According to r2SCAN+U, Cu3Mo2O8(OH)2 (P-1) has a quadrupole coupling size (H) of 0.270 MHz and a highest NQR line (H) of 0.203 MHz.
According to r2SCAN+rVV10, MnNaFr2As2 (#72) has a quadrupole coupling size (As) of 35.3 MHz and a highest NQR line (As) of 19.8 MHz.